příbramite (CuSbSe2) (Pnma), Se on Sb's site, in the growth that favours it most by r2SCAN+rVV10 with HSE06 band edges -> formation energy with Fermi level at valence band top (charge -1) 1.92 eV